Calculated properties

formula & space group & method & remark & result \\
\hline
otavite (CdCO3) & R-3c & DFT-LDA & - & cell volume V (hexagonal axes, Z = 6) 326.4 Å³; volume per atom 10.88 Å³ \\
CrWO4 (chromium tungsten oxide) & I4_1md & r2SCAN+U & - & cell volume 256.6 Å³; number of atoms in the cell 24 \\
intermetallic La3Pd2Sn3 & Cmcm & r2SCAN meta-GGA & - & conventional cell volume 851.5 Å³; number of atoms in the cell 32 \\
Ag2ScF5 (silver scandium fluoride) & Pnma & r2SCAN meta-GGA & - & unit cell volume (Z = 4) 416.0 Å³ \\
ZrVS4 (zirconium vanadium sulfide) & Pc & MACE-MPA-0 (machine-learned potential) & - & cell volume V 218.1 Å³; number of atoms in the cell 12 \\
Sr2TiGeO6 & Fm-3m & PBE0 & - & unit cell volume 453.6 Å³; number of formula units Z 4; volume per atom 11.34 Å³ \\
ordered CdGeAs1.5P0.5 & C2 & r2SCAN meta-GGA & - & unit cell volume 392.9 Å³; number of atoms in the cell 16 \\
ordered LaBiO2I0.5Br1.5 & I4mm & PBEsol+D3(BJ) & doubtful: it relaxed to a cell whose proportions differ from the given one's by over 8% & volume of the conventional unit cell (24 atoms) 493.5 Å³ \\
intermetallic Co2Cu & I4/mcm & EAM (force field) & - & volume of the unit cell (Z = 4) 145.1 Å³ \\
intermetallic CaNiGa2 & Cmcm & r2SCAN meta-GGA & - & unit cell volume (16 atoms) 287.5 Å³ \\
ordered CuGe0.5Sn0.5O2 & P4mm & rev-vdW-DF2 & - & unit cell volume (8 atoms) 112.6 Å³ \\
CaTeO3 & P2_1 & r2SCAN meta-GGA & - & unit-cell volume 515.4 Å³; number of formula units Z 6 \\